Calculated properties

Hf2NbSnS8 (P2/m) | optB88-vdW | calculated Eg 0.00 eV